Simulation summary

Li_i in cubic Lu2O3 (under the most favorable growth conditions for the defect) was studied in r2SCAN with HSE06 band edges, where its midgap formation energy equals -0.75 eV.

Within HSE12s, Li2MgPbS4 (space group I-4) is found to have a theoretical band-gap energy of 2.6 eV.